First-principles data

Ca2SrMg (Cmmm) was studied in r2SCAN, where its unit cell volume equals 324.1 Å³ and its number of formula units Z equals 2.

Within LDA, Mg4PbGe (P4/mmm) is found to have a unit cell volume (6 atoms) of 138.1 Å³ and a volume per atom of 23.02 Å³.

Within r²SCAN+rVV10, Cu2BeSiTe4 (Pc) is found to have a unit cell volume of 395.0 Å³, a number of formula units Z of 2 and a volume per atom of 24.69 Å³.

LaNi2P2 (I4/mmm) was studied in PET-MAD-S 1.6 (machine-learned potential) (remark: doubtful: it relaxed to a cell whose proportions differ from the given one's by over 8%), where its unit cell volume equals 157.8 Å³ and its number of formula units Z equals 2.